Fe2Hf3V4 (#2) | DFT-r2SCAN | Hf 5d orbital occupancy per atom: 3.2 | occupied Hf 5d band center relative to the Fermi level: -1.65 eV | V 3d orbital occupancy per atom: 3.9 | occupied V 3d band center relative to the Fermi level: -1.43 eV | Fe 3d orbital occupancy per atom: 6.8 | occupied Fe 3d band center relative to the Fermi level: -2.25 eV
CaMg2MnS4 (#139) | DFT-r2SCAN | Mn 3d orbital occupancy per atom: 5.3 | DOS-weighted average of E − E_VBM over occupied Mn 3d states: -2.53 eV | S 3p orbital occupancy per atom: 5.4 | DOS-weighted average of E − E_VBM over occupied S 3p states: -2.75 eV
MgNiPd6 (#123) | DFT-r2SCAN | Ni 3d orbital occupancy per atom: 8.7 | occupied Ni 3d band center relative to the Fermi level: -2.02 eV | Pd 4d orbital occupancy per atom: 9.4 | occupied Pd 4d band center relative to the Fermi level: -2.74 eV
Cd2Cl6Pb (#162) | r2SCAN+rVV10 | Pb 6s orbital occupancy per atom: 2.0 | DOS-weighted average of E − E_VBM over occupied Pb 6s states: -5.86 eV | Pb 6p orbital occupancy per atom: 1.2 | Cd 4d orbital occupancy per atom: 10 | DOS-weighted average of E − E_VBM over occupied Cd 4d states: -6.90 eV | Cl 3p orbital occupancy per atom: 5.6
K3NaAg2H6 (P-3m1) | DFT-r2SCAN | K 3p orbital occupancy per atom: 6.0 | DOS-weighted average of E − E_VBM over occupied K 3p states: -13.54 eV | Ag 4d orbital occupancy per atom: 9.8 | DOS-weighted average of E − E_VBM over occupied Ag 4d states: -3.31 eV | H 1s orbital occupancy per atom: 1.5 | DOS-weighted average of E − E_VBM over occupied H 1s states: -2.04 eV
Ba2Au6InGa (C2/m) | DFT-r2SCAN | Ba 5p orbital occupancy per atom: 6.0 | occupied Ba 5p band center relative to the Fermi level: -14.13 eV | Au 5d orbital occupancy per atom: 9.7 | occupied Au 5d band center relative to the Fermi level: -4.56 eV | In 5s orbital occupancy per atom: 1.4 | occupied In 5s band center relative to the Fermi level: -6.16 eV
C10H14AuF3N5O2P (#2) | r2SCAN+rVV10 | Au 5d orbital occupancy per atom: 9.6 | DOS-weighted average of E − E_VBM over occupied Au 5d states: -2.46 eV | C 2p orbital occupancy per atom: 2.6 | DOS-weighted average of E − E_VBM over occupied C 2p states: -5.67 eV | P 3p orbital occupancy per atom: 2.4 | DOS-weighted average of E − E_VBM over occupied P 3p states: -4.10 eV
AsC2Zr3 (#194) | DFT-r2SCAN | Zr 4d orbital occupancy per atom: 2.8 | C 2p orbital occupancy per atom: 3.3 | occupied C 2p band center relative to the Fermi level: -2.96 eV | As 4s orbital occupancy per atom: 1.5 | occupied As 4s band center relative to the Fermi level: -11.00 eV | As 4p orbital occupancy per atom: 3.8